Computed values

Crystal & Space group & Method & Result \\
\hline
Rb4I3Br & Pm-3m & r²SCAN+rVV10 & unit cell volume 374.5 Å³; number of atoms in the cell 8 \\
orthorhombic Bi$_{4}$S$_{3}$OTe$_{2}$ & C222 & r²SCAN & unit cell volume 522.3 Å³; number of atoms in the cell 20 \\
AsPO4 & Cmcm & r²SCAN+D3(BJ) & unit cell volume (24 atoms) 308.3 Å³ \\
triclinic V$_{2}$Al$_{3}$ & P$\bar{1}$ & r²SCAN & unit cell volume 71.68 Å³; number of formula units Z 1 \\
Nb3TaRu4 & P4/mmm & GGA-PBEsol & unit cell volume (8 atoms) 124.4 Å³; volume per atom 15.55 Å³ \\
tetragonal InGa$_{2}$Al$_{2}$Sb$_{5}$ & I$\bar{4}$m2 & GGA-PBEsol & unit cell volume 599.4 Å³; number of formula units Z 2 \\
cubic Ti$_{3}$AuO & Pm$\bar{3}$m & GGA-PBEsol & unit cell volume (5 atoms) 67.85 Å³ \\
tetragonal SiGe$_{2}$C & P$\bar{4}$m2 & GFN1-xTB (tight binding) & unit cell volume 71.83 Å³; number of formula units Z 1; volume per atom 17.96 Å³ \\
cubic Fe$_{3}$Sn & Pm$\bar{3}$m & GGA-PBEsol & unit cell volume (Z = 1) 52.68 Å³ \\
orthorhombic dibismuth tetroxide & Pna2$_{1}$ & r²SCAN & unit cell volume (24 atoms) 355.4 Å³ \\
monoclinic Hf$_{3}$SiO$_{8}$ & C2/m & GGA-PBE & unit cell volume (24 atoms) 274.4 Å³ \\
CsIO3 & R3m & vdW-DF3-opt2 & unit cell volume (hexagonal axes) 295.8 Å³; number of atoms in the cell 15 \\
hexagonal HgPbSb & P$\bar{6}$m2 & r²SCAN+rVV10 & unit cell volume 85.80 Å³; number of atoms in the cell 3 \\
trigonal InSnCrF$_{6}$ & P3 & rVV10 & unit cell volume 144.3 Å³; number of formula units Z 1 \\
FeZn3 & P63/mmc & r²SCAN & unit cell volume 209.8 Å³; number of formula units Z 4 \\
orthorhombic V$_{2}$Ru$_{3}$Si & Cmmm & r²SCAN & unit cell volume 312.7 Å³; number of formula units Z 4 \\
monoclinic ScInS$_{3}$ & P2$_{1}$/m & r²SCAN+rVV10 & unit cell volume 244.7 Å³; number of atoms in the cell 10 \\
monoclinic Co$_{2}$SbAsSe$_{2}$ & P2$_{1}$ & PET-MAD-S 1.6 (machine-learned potential) & unit cell volume (12 atoms) 203.4 Å³; volume per atom 16.95 Å³ \\
orthorhombic Hf$_{2}$Ni$_{3}$Si$_{4}$ & Cmce & GGA-PBE & unit cell volume (Z = 4) 486.7 Å³ \\
OsGa & Pm-3m & r²SCAN & unit cell volume 27.50 Å³; number of atoms in the cell 2; volume per atom 13.75 Å³ \\
cubic Ir$_{3}$Pd & Pm$\bar{3}$m & GGA-PBE & unit cell volume (Z = 1) 58.66 Å³; volume per atom 14.67 Å³ \\
tetragonal SrAg$_{2}$GaGe & I4mm & vdW-DF-cx & unit cell volume (10 atoms) 213.5 Å³ \\
rhombohedral KLiTa$_{2}$O$_{6}$ & R3 & GGA-PBE & unit cell volume (hexagonal axes) 386.7 Å³; number of formula units Z 3 \\
orthorhombic Ca$_{2}$AuGe$_{2}$Si & Fmmm & r²SCAN & unit cell volume (Z = 8) 1061 Å³ \\
cubic monocalcium gallate & Fd$\bar{3}$m & r²SCAN & unit cell volume (56 atoms) 657.4 Å³ \\
hexagonal Sc$_{2}$GaBi$_{3}$ & P$\bar{6}$m2 & GGA-PBE & unit cell volume 173.2 Å³; number of atoms in the cell 6 \\
SrPbTi2O6 & Fm-3m & GGA-PBEsol & unit cell volume (40 atoms) 478.9 Å³ \\
NaLiTe2 & P63/mmc & LDA & unit cell volume 210.8 Å³; number of atoms in the cell 8 \\
monoclinic Hf$_{7}$NbIn$_{4}$ & Cm & r²SCAN & unit cell volume (Z = 2) 512.4 Å³ \\
hexagonal La$_{4}$As$_{2}$O$_{3}$ & P$\bar{6}$m2 & GGA-PBE & unit cell volume 206.8 Å³; number of atoms in the cell 9; volume per atom 22.98 Å³ \\
cubic K$_{2}$LiMnF$_{6}$ & Fm$\bar{3}$m & GGA-PBEsol & unit cell volume 505.9 Å³; number of formula units Z 4 \\
triclinic Co$_{2}$Cu$_{2}$Ni & P1 & MACE-MPA-0 (machine-learned potential) & unit cell volume (5 atoms) 56.74 Å³; volume per atom 11.35 Å³ \\